Calculated properties

[r2SCAN+rVV10] monoclinic C4H4CdN4O6 (space group P21/c): monolayer thickness t (top to bottom atomic plane) = 6.80 Å, interlayer spacing in the crystal = 6.21 Å, minimum interlayer atom–atom distance = 2.23 Å
[r2SCAN+rVV10] PbTiI6 (space group P-3m1): K_0 = 8 GPa